crystal  space group  case  method  result
GaAl2N3 (gallium aluminum nitride)  #71  -  DFT (r2SCAN)  isotropic shear modulus μ (Hill approximation) 206.8 GPa; Young's modulus (Voigt–Reuss–Hill average) 493.1 GPa; ν_VRH 0.192; vL (polycrystal) 10.11 km/s; transverse wave speed cT in a polycrystalline solid 6.237 km/s
SrSn2Cl6·5H2O  #15  -  r²SCAN+rVV10 shifted to the HSE06 gap  optical absorption edge at 1 μm⁻¹ (direct transitions only) 4.89 eV; calculated onset–gap separation (E_onset − E_gap) 0.07 eV; optical absorption edge at 10 μm⁻¹ (direct transitions only) 4.96 eV; direct contribution to the absorption coefficient at 589 nm 0.00 per μm; ideal solar cell efficiency for a 0.5 μm thick absorber with direct absorption only 0.0 %
alpha-cadmium diphosphide  -  As at the P position (AsP), Wyckoff site 4a, (x, y, z) = (0.12, 0.44, 0.35), atomic chemical potentials minimizing the defect formation energy  r²SCAN with HSE06 band edges  E_form at the VBM (q = +2) 1.04 eV; E_form at the VBM (q = 0) 0.13 eV
InGaAlVAs4  #6  uniaxial strain ε = +1.6% along [100]  r²SCAN0  magnetic moment 0.25 Bohr magnetons per atom